{"formula": "Ag3SbS4", "sg": "Pmn21", "case": "holes", "xc": "HSE06+SOC", "peak thermoelectric power factor per relaxation time at 300 K for a thermopower magnitude of 100 μV/K or more [×10¹⁰ W/(m K² s)]": 9.1}
{"formula": "Cu4Al", "sg": "P2_13", "case": "conduction electrons", "xc": "r2SCAN+SOC", "remark": "The undoped crystal's own electrons and holes change the coefficient by 10 μV/K or more up to 10²¹ per cm³ at 300 K, up to 10²¹ at 600 K and up to 10²¹ at 900 K, and the second set's often at heavier doping and lower temperature too. Those values, of which some even have their sign reversed, hang on the overlap, and on giving electrons and holes the same relaxation time. r2SCAN can close a real gap. HSE06 gives these bands no gap", "largest ratio of power factor to scattering time at 900 K [×10¹⁰ W/(m K² s)]": 0.0015}
{"formula": "SnGe7Te8", "sg": "R3m", "case": "p-type transport", "xc": "r2SCAN+SOC", "remark": "The undoped crystal's own electrons and holes change the coefficient by 10 μV/K or more up to 10¹⁸ per cm³ at 600 K and up to 10¹⁹ at 900 K, and the second set's often at heavier doping and lower temperature too. Those values hang on the gap, and on giving electrons and holes the same relaxation time. r2SCAN usually makes a gap too narrow. HSE06 gives these bands a gap of 0.53 eV", "peak thermoelectric power factor per relaxation time at 300 K for a thermopower magnitude of 100 μV/K or more [×10¹⁰ W/(m K² s)]": 18}
{"formula": "BaLa2Se4", "sg": "I-42d", "case": "p-type transport", "xc": "r2SCAN+SOC", "largest ratio of power factor to scattering time at 300 K [×10¹⁰ W/(m K² s)]": 17, "largest ratio of power factor to scattering time at 600 K [×10¹⁰ W/(m K² s)]": 34, "largest ratio of power factor to scattering time at 900 K [×10¹⁰ W/(m K² s)]": 43}
{"formula": "Ba2ZnAs2", "sg": "Ibam", "case": "conduction electrons", "xc": "r2SCAN+SOC", "remark": "The undoped crystal's own electrons and holes change the coefficient by 10 μV/K or more up to 10¹⁹ per cm³ at 900 K, and the second set's often at heavier doping and lower temperature too. Those values hang on the gap, and on giving electrons and holes the same relaxation time. r2SCAN usually makes a gap too narrow. HSE06 gives these bands a gap of 1.11 eV", "peak thermoelectric power factor per relaxation time at 300 K for a thermopower magnitude of 100 μV/K or more [×10¹⁰ W/(m K² s)]": 4.5}
{"formula": "NaPb2IO6", "sg": "P2_1/c", "case": "p-type transport", "xc": "r2SCAN+SOC", "largest ratio of power factor to scattering time at 300 K [×10¹⁰ W/(m K² s)]": 17, "largest ratio of power factor to scattering time at 600 K [×10¹⁰ W/(m K² s)]": 25, "largest ratio of power factor to scattering time at 900 K [×10¹⁰ W/(m K² s)]": 28}
{"formula": "Cu2CdSiS4", "sg": "Pmn21", "case": "electrons", "xc": "r2SCAN+SOC", "largest ratio of power factor to scattering time at 300 K [×10¹⁰ W/(m K² s)]": 1.9, "largest ratio of power factor to scattering time at 600 K [×10¹⁰ W/(m K² s)]": 5.3, "largest ratio of power factor to scattering time at 900 K [×10¹⁰ W/(m K² s)]": 13}
{"formula": "MgNb2O4", "sg": "Pbcm", "case": "holes", "xc": "HSE06+SOC", "largest ratio of power factor to scattering time at 300 K [×10¹⁰ W/(m K² s)]": 3.4, "largest ratio of power factor to scattering time at 600 K [×10¹⁰ W/(m K² s)]": 9.6, "largest ratio of power factor to scattering time at 900 K [×10¹⁰ W/(m K² s)]": 18}